triclinic VTaGe4 in P-1 by PET-MAD-S 1.6 (machine-learned potential) -> volume of the conventional unit cell (6 atoms) 91.29 Å³
monoclinic CaLa7Bi7TeO32 in P2 by DFT-r2SCAN -> conventional cell volume 702.2 Å³, number of formula units Z 1
trigonal Sr2Si2H7 in P-3 by DFT-r2SCAN -> conventional cell volume 351.6 Å³, number of atoms in the cell 22, volume per atom 15.98 Å³
tetragonal NaCrH4 in P-42_1m by DFT-r2SCAN -> conventional cell volume 120.2 Å³, number of formula units Z 2
In3Al2GaP3As3 in Cm by PET-OMat-S (machine-learned potential) -> unit-cell volume (Z = 2) 599.4 Å³
Sn2Cd3STe4 in R3m by DFT-r2SCAN -> unit cell volume (hexagonal axes) 1068 Å³, number of formula units Z 3
rock-salt lanthanum monosulfide by DFT-PBE -> conventional cell volume (8 atoms) 203.0 Å³, volume per atom 25.38 Å³
L10 CuAu in P4/mmm by DFT-r2SCAN -> unit cell volume 29.06 Å³, number of atoms in the cell 2
tetragonal NbIr in P4/mmm by vdW-DF2 -> volume of the conventional unit cell 34.48 Å³, number of formula units Z 1
Be2BrCl3 in Pmn21 by DFT-HSE06 -> conventional cell volume 336.1 Å³, number of formula units Z 2
Ta2Rh2In in I4/mmm by DFT-PBEsol -> unit cell volume (10 atoms) 166.1 Å³, volume per atom 16.61 Å³
orthorhombic Sr2PdSn6 in Amm2 by DFT-r2SCAN -> volume of the unit cell (Z = 2) 520.7 Å³